MoB4 [#166] by DFT-LDA -> bulk modulus 303 GPa
MnPt4 [I4/m] by SevenNet-l3i5 (machine-learned potential) (remark: not the ground state) -> bulk modulus 213 GPa